PBE gives KBaTaSe4 (P21/m) a unit-cell volume of 490.6 Å³, a number of formula units Z of 2 and a volume per atom of 35.04 Å³.
r²SCAN gives YPb2SbO6 (C2/m) a unit-cell volume (20 atoms) of 286.8 Å³.
r2SCAN+rVV10 gives CdBi2 (P-3m1) a unit-cell volume (3 atoms) of 91.59 Å³.
PBEsol predicts that GeSi5C5Sn (R3) has a unit-cell volume (hexagonal axes, 36 atoms) of 462.9 Å³.